Simulation summary

Within r²SCAN, ScFeRh2 in P4/mmm, no. 123 is found to have a maximum integrated spin magnetization within an atomic sphere of 3.48 μB.
Within r²SCAN, FePd2Au in P4/mmm, no. 123 is found to have a maximum integrated spin magnetization within an atomic sphere of 3.57 μB.
Within r2SCAN+U, LiFeV(PO4)2(OH)2 in P1 is found to have a maximum integrated spin magnetization within an atomic sphere of 4.01 μB.
BiCu6O8Br in Fm-3m was studied in r2SCAN+U, where its maximum integrated spin magnetization within an atomic sphere equals 0.65 μB and its energy difference E_non-AM − EAM between the most stable non-altermagnetic and altermagnetic orders equals -4.6 meV per magnetic atom.
Within r2SCAN+rVV10, C8H11FeO5 in P2_1/m, no. 11 is found to have a maximum integrated spin magnetization within an atomic sphere of 3.92 μB, an average spin splitting within 1 eV below the valence band maximum of 0.009 eV and an average spin splitting in the lowest 1 eV of unoccupied states of 0.001 eV.
FeNi2InC in P4/mmm, no. 123 was studied in r²SCAN, where its maximum integrated spin magnetization within an atomic sphere equals 2.09 μB.
BaMnCl5 in Cc, no. 9 was studied in r2SCAN+U+rVV10, where its maximum integrated spin magnetization within an atomic sphere equals 3.72 μB and its energy difference E_non-AM − EAM between the most stable non-altermagnetic and altermagnetic orders equals -1.2 meV per magnetic atom.
Within r²SCAN, Zr2CoSi in Amm2, no. 38 is found to have a maximum integrated spin magnetization within an atomic sphere of 1.38 μB.
Within r2SCAN+U, Mn2Si2O7 in Cmcm, no. 63 is found to have a maximum integrated spin magnetization within an atomic sphere of 3.34 μB and an energy difference E_non-AM − EAM between the most stable non-altermagnetic and altermagnetic orders of -11 meV per magnetic atom.
Within r²SCAN, MnPt4Zn3 in I4/mmm, no. 139 is found to have a maximum integrated spin magnetization within an atomic sphere of 4.03 μB.
YUSi2O8 in I-4m2 was studied in r2SCAN+U, where its maximum integrated spin magnetization within an atomic sphere equals 0.90 μB.
RbCuCl2F in I4/mcm, no. 140 was studied in r2SCAN+U, where its maximum integrated spin magnetization within an atomic sphere equals 0.68 μB and its energy difference E_non-AM − EAM between the most stable non-altermagnetic and altermagnetic orders equals -6.0 meV per magnetic atom.
Within r2SCAN+rVV10, V2MoTe6 in C2/m, no. 12 is found to have a maximum integrated spin magnetization within an atomic sphere of 1.46 μB.
Within r2SCAN+U, MgCoMnO4 in P2/m, no. 10 is found to have a maximum integrated spin magnetization within an atomic sphere of 2.68 μB.
Within r²SCAN, BiRuO4 in C2/c, no. 15 is found to have a maximum integrated spin magnetization within an atomic sphere of 1.35 μB, an average spin splitting within 1 eV below the valence band maximum of 0.104 eV, an average spin splitting in the lowest 1 eV of unoccupied states of 0.094 eV and an energy difference E_non-AM − EAM between the most stable non-altermagnetic and altermagnetic orders of 21 meV per magnetic atom.
Within r2SCAN+U, Rb2CuHgF6 in I4/mmm, no. 139 is found to have a maximum integrated spin magnetization within an atomic sphere of 0.78 μB.